Simulation summary

Formula, Space group, Theory, Remark, Unit cell volume (16 atoms) [Å³]
TiMn2Ga, Fm-3m, r2SCAN meta-GGA, doubtful, 227.9